Task: estimate the r2SCAN+rVV10 with HSE06 band edges result for Fm-3m SnF3(110) on P63/mmc WSe2(0001).
Answer: ΔEv (film relative to the substrate) -2.75 eV and ΔEc (film relative to the substrate) -0.191 eV

Experimentally, the interface of GaAs with In0.5Al0.5P has a valence band offset of 0.62 eV (GaAs's edge is the higher) and a conduction band offset of 0.31 eV (In0.5Al0.5P's edge is the higher).
Task: estimate the HSE06 hybrid DFT result for the P-4m2 AlInP₂ (001) [zincblende (100)]/F-43m gallium arsenide (100) interface, lattice match 2 (remark: not checked against measurements).
Answer: ΔEv (film relative to the substrate) -0.68 eV and ΔEc (film relative to the substrate) 0.17 eV

Task: estimate the r2SCAN+rVV10 with HSE06 band edges result for the F-43m aluminum arsenide (110)/P-3m1 BaMg₂As₂ (0001) interface.
Answer: ΔEv (film relative to the substrate) 0.06 eV and ΔEc (film relative to the substrate) 0.47 eV

Task: estimate the r2SCAN+rVV10 with HSE06 band edges result for the Pnma dicalcium silicide (011)/Cmcm tantalum(V) nitride (001) interface.
Answer: ΔEv (film relative to the substrate) 2.28 eV and ΔEc (film relative to the substrate) 0.723 eV

Task: estimate the r2SCAN+rVV10 with HSE06 band edges result for the I4₁/amd calcium chromate (100)/P6₃mc cadmium selenide (10-10) interface.
Answer: ΔEv (film relative to the substrate) -2.49 eV and ΔEc (film relative to the substrate) -0.383 eV

Q: What does r2SCAN+rVV10 with HSE06 band edges give for Fm-3m LuN(100) on P42/mnm MgSb2O6(100)?
A: The ΔEv (film relative to the substrate) is 1.99 eV and the ΔEc (film relative to the substrate) is -0.214 eV.

Q: What does r2SCAN+rVV10 with HSE06 band edges give for Fm-3m MgSe(100) on I41/amd TiO2(112)?
A: The ΔEv (film relative to the substrate) is 2.44 eV and the ΔEc (film relative to the substrate) is 1.38 eV.

Q: What does r2SCAN+rVV10 with HSE06 band edges give for Fm-3m CaF2(111) on P63/mmc WSe2(0001)?
A: The ΔEv (film relative to the substrate) is -4.45 eV and the ΔEc (film relative to the substrate) is 3.62 eV.

Q: What does r2SCAN+rVV10 with HSE06 band edges give for I-4 ZnGa2Se4(100) on Cm InGa3N4(010) [wurtzite (11-20)]?
A: The ΔEv (film relative to the substrate) is 0.221 eV and the ΔEc (film relative to the substrate) is 0.461 eV.

Task: estimate the r2SCAN+rVV10 with HSE06 band edges result for the R3c lithium tantalate (11-20)/F-43m aluminum antimonide (110) interface.
Answer: ΔEv (film relative to the substrate) -4.54 eV and ΔEc (film relative to the substrate) -0.852 eV

Q: What does r2SCAN+rVV10 with HSE06 band edges give for the Cmc2₁ Ge₂ON₂ (110)/Pnma gadolinium scandate (110) interface (remark: 4f levels left out)?
A: The ΔEv (film relative to the substrate) is 0.551 eV and the ΔEc (film relative to the substrate) is -1.27 eV.

Q: What does r2SCAN+rVV10 with HSE06 band edges give for the P6₃mc cadmium bromide (0001) [4H polytype]/Fd-3m silicon (110) interface, lattice match 3?
A: The ΔEv (film relative to the substrate) is -2.54 eV and the ΔEc (film relative to the substrate) is 0.229 eV.

Task: estimate the r2SCAN+rVV10 with HSE06 band edges result for I41/a HfGeO4(112) on P63mc CdBr2(0001) [4H polytype], fit 2.
Answer: ΔEv (film relative to the substrate) -1.05 eV and ΔEc (film relative to the substrate) 1.31 eV

Task: estimate the r2SCAN+rVV10 with HSE06 band edges result for Fm-3m SrSe(100) on Pmn21 Te2SO7(010).
Answer: ΔEv (film relative to the substrate) 4.12 eV and ΔEc (film relative to the substrate) 2.23 eV

Measurements on the interface of AlSb with InAs find a valence band offset of 0.13 eV (in size) and a conduction band offset of 1.35 eV (AlSb's edge is the higher, InAs Gamma minimum to AlSb X minima).
Task: estimate the r2SCAN+rVV10 with HSE06 band edges result for the F-43m indium arsenide (111)A/F-43m aluminum antimonide (111)B interface, lattice match 3 (remark: not checked against measurements).
Answer: ΔEv (film relative to the substrate) -0.11 eV and ΔEc (film relative to the substrate) -1.37 eV

Q: What does r2SCAN+rVV10 with HSE06 band edges give for the R-3m strontium cyanamide (11-20)/C2/m magnesium molybdate (010) interface?
A: The ΔEv (film relative to the substrate) is 2.01 eV and the ΔEc (film relative to the substrate) is 1.31 eV.

Q: What does r2SCAN+rVV10 with HSE06 band edges give for the P-4m2 AlGaAs₂ (100) [zincblende (110)]/I4₁/a SrAu₂O₄ (110) interface?
A: The ΔEv (film relative to the substrate) is 1.80 eV and the ΔEc (film relative to the substrate) is 0.42 eV.

Task: estimate the r2SCAN+rVV10 with HSE06 band edges result for the F-43m indium antimonide (110)/Fm-3m strontium telluride (100) interface, lattice match 2.
Answer: ΔEv (film relative to the substrate) 0.398 eV and ΔEc (film relative to the substrate) -1.71 eV

Task: estimate the r2SCAN+rVV10 with HSE06 band edges result for the P4₂/nmc hafnium oxide (001)/P4₂/mnm manganese(II) fluoride (100) interface.
Answer: ΔEv (film relative to the substrate) -0.452 eV and ΔEc (film relative to the substrate) 1.04 eV

Q: What does r2SCAN+rVV10 with HSE06 band edges give for the Pna2₁ zinc germanium nitride (010)/P4₁2₁2 silica (101) interface?
A: The ΔEv (film relative to the substrate) is 1.55 eV and the ΔEc (film relative to the substrate) is -2.74 eV.

Task: estimate the r2SCAN+rVV10 with HSE06 band edges result for the F-43m boron phosphide (110)/P-4m2 AlGaAs₂ (112) [zincblende (110)] interface.
Answer: ΔEv (film relative to the substrate) 0.116 eV and ΔEc (film relative to the substrate) 0.317 eV

Q: What does r2SCAN+rVV10 with HSE06 band edges give for the Fm-3m potassium bromide (100)/P2₁3 iron monosilicide (100) interface?
A: The ΔEv (film relative to the substrate) is -2.89 eV and the ΔEc (film relative to the substrate) is 1.17 eV.

Q: What does r2SCAN+rVV10 with HSE06 band edges give for the Fd-3m carbon (111)/P-3m1 samarium oxysulfide (0001) interface (remark: 4f levels left out)?
A: The ΔEv (film relative to the substrate) is 2.26 eV and the ΔEc (film relative to the substrate) is 3.63 eV.

Task: estimate the r2SCAN+rVV10 with HSE06 band edges result for the Pnma strontium yttrium oxide (100)/Fd-3m silicon (111) interface, lattice match 2.
Answer: ΔEv (film relative to the substrate) -2.44 eV and ΔEc (film relative to the substrate) 1.75 eV